r2SCAN+rVV10 gives PdSiSe₃ (C2/m) a mean on-site interatomic force constant (IFC) for Pd of 176 N/m, a mean on-site interatomic force constant (IFC) for Si of 237 N/m and a mean on-site interatomic force constant (IFC) for Se of 154 N/m.

r2SCAN+rVV10 and HSE06 predicts that K6MnTe4 (P63mc) has a largest squared electromechanical coupling factor for thickness-shear vibration of 15.4 %, a maximum clamped-film piezoelectric constant e31,f of 0.43 C m⁻² and a maximum harvesting FOM (e31,f)²/(ε_0ε_r) of 2.6 GPa.

r²SCAN predicts that Zr₂TiPd₄Sb₄ (I4̄2m) (temp. 300 K) has a cubic anharmonicity of the forces at classical thermal amplitudes as a percentage of the harmonic term of 16, a four-phonon percentage of the total scattering rate of heat-carrying phonons of 3 and a tunnelling contribution as a percentage of thermal conductivity of 1.

HSE06 with spin-orbit coupling predicts that Ba8Bi3C6H6Te3I4F15 (P3) has a HSE06 band-gap energy (SOC included) of 0.00 eV.

r²SCAN gives Sr₂LuTaO₆ (P2₁/c) a r2SCAN band gap without spin-orbit coupling of 4.22 eV.

GGA-PBEsol predicts that ordered Nb₀.₅Ta₁.₅C (C2/m) (+1.5% biaxial strain parallel to (001)) has a calculated band gap of 0.00 eV.

GFN1-xTB (tight binding) gives B3AlP3As (Amm2) (at 4.5 GPa) a lowest optical-branch frequency at the BZ center (negative for an imaginary mode) of -85.41 cm⁻¹.

r²SCAN predicts that ZnIn₂SnP₄ (I4̄2m) has a shear modulus of 38.2 GPa, an E-modulus of 97.1 GPa, a Poisson's ratio (μ) of 0.27, a mass per unit volume of 4.62 g/cm³, an inverse volume compressibility of 70.6 GPa and a universal anisotropy of 0.60.

r²SCAN predicts that Y₂MnInC (P4/mmm) has a log-log slope of magnetic moment versus volume of 0.56 and an inverse volume compressibility of 87.4 GPa.

GGA-PBEsol predicts that a (101̄1)-oriented surface of MgAgCl₃ (R3̄) (10.7 Å slab) has a calculated min. direct gap of 3.193 eV.

PET-MAD-S 1.6 (machine-learned potential) gives Pd4Cu3Ag2 (Immm) a cell volume per atom of 14.4 Å^3/atom.

r²SCAN predicts that La₂MgGa₇ (P4̄m2) has a λe-ph of 0.74, a share of the total EPC constant due to the three lowest-frequency phonon branches of 20 %, a superconducting critical temperature Tc of 3.8 K, a superconducting critical temperature Tc (anisotropic calculation) of 4.0 K, a McMillan superconducting critical temperature of 4.1 K and a superconducting transition temperature from the Allen–Dynes formula of 4.2 K.

r2SCAN+U predicts that V₃F₁₀ (Pmma) has a saturation magnetisation μ_0M_s of 0.35 T and a P(EF) of 100 %.

r2SCAN+rVV10 predicts that NaLiThBr₆ (P3̄1c) has an electron effective mass mn* (density of states) of 37 m_0, an effective conduction band density of states (300 K) of 5.6e+21 cm⁻³, an energy separation to the next conduction band of 0.00 eV, a hole effective mass mh* of 5.1 m_0, a m*_DOS,h of 14 m_0 and a Nv at 300 K of 1.4e+21 cm⁻³.

MVS gives Pt substituting for Ni (next to 12 Ni) in Ni7Sn (Fm-3m) (1 in 28) (remark: doubtful) a net magnetic moment of the simulation cell (spin only) of 14.9 μ_B.

r2SCAN+rVV10 with HSE06 band edges predicts that a film of Al₂TiO₅(011) [Cmcm] on AgInS₂(110) [I4̄2d] has a valence band offset ΔEv (positive if lower in AgInS₂) of -2.06 eV and a conduction band offset ΔEc (positive if lower in AgInS₂) of 1.20 eV.

r²SCAN predicts that Sr₂LaF₇ (P3m1) has a frequency of the strongest IR mode of 174 cm⁻¹, an IIR of the strongest band of 799 km/mol, a total infrared absorption intensity of 2573 km/mol and an ωLO,max of 447 cm⁻¹.

r²SCAN gives MgHfPt₆ (P4/mmm) an unscreened Drude plasma energy of 4.54 eV, a lowest unscreened intraband plasma energy over electric-field directions of 4.06 eV, a lowest-energy plasmon of 21.42 eV, a solar absorptivity of the opaque material of 42 %, a fraction of daylight transmitted by a 10-nm-thick film of 14 % and a hyperbolic spectral bandwidth Δ(ħω) of 0.00 eV.

r²SCAN gives Sr₇Ge₃ (P6₃mc) an energy above the convex hull of 61 meV atom⁻¹, a cohesive energy of 2.94 eV per atom and a mass per unit volume of 3.60 g/cm³.

r²SCAN predicts that HfZrPt (Fmmm) has a size of the Zr NMR quadrupolar coupling CQ of 45.9 MHz and a highest Zr NQR frequency of 13.0 MHz.

r²SCAN predicts that Pd₅CuAu₆ (Cmmm) has an unscreened Drude plasma energy of 5.63 eV, a lowest unscreened intraband plasma energy over electric-field directions of 5.53 eV, a Q_LSP (−ε′/ε″) at 633 nm of 0.61, a solar absorptivity of the opaque material of 34 %, a fraction of daylight transmitted by a 10-nm-thick film of 30 % and a hyperbolic spectral bandwidth Δ(ħω) of 0.00 eV.

r²SCAN gives the XPS Tl 4f signal of Ca₂Tl₈Pb (P4/mmm) (reference: thallium, in space group 194) a BE relative to EF of 117.63 eV, a ΔBE of -0.17 eV, a core-level shift in the initial-state approximation of -0.03 eV and a final-state part of the XPS binding energy shift of -0.14 eV.

HSE06 gives K4SrSi3O9 (Ama2) a calculated band gap of 5.97 eV.

r2SCAN+rVV10 predicts that Ca4Sb2O (P21/m) has an E_f of -1.76 eV per atom.